Simulation summary

At the r2SCAN+rVV10 level, YCuS2(100) covered by MgF2(110), lattice match 2 shows a work of separation of 0.386 J/m², a shortest distance across of 2.28 Å and an interface dipole of -0.0868 eV.
According to r2SCAN+rVV10, LaFeO3(001) covered by NaCl(110), lattice match 2 has a work of separation of 0.896 J/m², a shortest distance across of 2.48 Å and an interface dipole of 0.161 eV.
According to r2SCAN+rVV10, MoSe2(0001) covered by YN(100) has a work of separation of 0.56 J/m², a shortest distance across of 3.18 Å and an interface dipole of -1.01 eV.
According to r2SCAN+rVV10, Pnma SrCO3(001) on P63/mmc MoTe2(0001) has a work of separation of 0.296 J/m², a shortest distance across of 3.21 Å and an interface dipole of -0.395 eV.
At the r2SCAN+rVV10 level, Im-3m Li(110) on P31c Si3N4(10-10) (remark: this method failed a lab check: work of separation) shows a work of separation of 2.99 J/m².
At the r2SCAN+rVV10 level, WSi2(001) covered by bcc W(100), lattice match 3 shows a work of separation of 6.00 J/m², a shortest distance across of 2.43 Å and a contact potential of -0.412 eV.
According to r2SCAN+rVV10, Au(001) on TeO2(101) (paratellurite structure) (remark: this method failed a lab check: a work of adhesion's change between two substrates) has a work of separation of 0.60 J/m², a work of adhesion (at most twice the metal's surface energy) of 0.60 J/m² and a contact angle of 125 degrees.
According to r2SCAN+rVV10, LaCu2(10-11) covered by NiS(11-20) has a work of separation of 3.05 J/m², a shortest distance across of 2.21 Å and a contact potential of 2.58 eV.
According to r2SCAN+rVV10, YB12(100) covered by Nd(0001) has a work of separation of 3.57 J/m², a shortest distance across of 2.52 Å and a contact potential of -1.72 eV.
At the r2SCAN+rVV10 level, AlGaAs2(100) [zincblende (110)] covered by TiC(100) (remark: this method failed a lab check: work of separation) shows a work of separation of 1.10 J/m².
According to r2SCAN+rVV10, Sb(0001) in contact with Pt2Si(112) (remark: this method failed its lab check) has a work of separation of 1.39 J/m², a work of adhesion (at most twice the metal's surface energy) of 0.60 J/m² and a contact angle of 0 degrees.
At the r2SCAN+rVV10 level, Cu2CdSiSe4(110) covered by WS2(0001) shows a work of separation of 0.238 J/m², a shortest distance across of 3.20 Å and an interface dipole of -0.0461 eV.
According to r2SCAN+rVV10, ThOTe(001) covered by ZnSe(110) has a work of separation of 0.194 J/m², a shortest distance across of 3.60 Å and an interface dipole of 0.0264 eV.
According to r2SCAN+rVV10, Fm-3m Au(100) on Cm AlGa3N4(010) [wurtzite (11-20)] (remark: this method failed a lab check: work of separation) has a work of separation of 1.49 J/m².
At the r2SCAN+rVV10 level, P4/mmm FePt(101) on Pm-3m TmMg(111) shows a work of separation of 3.23 J/m², a shortest distance across of 2.68 Å and a contact potential of 1.91 eV.
According to r2SCAN+rVV10, Nb3Sn(100) covered by Na(110), lattice match 3 has a work of separation of 1.26 J/m², a shortest distance across of 3.14 Å and a contact potential of -1.24 eV.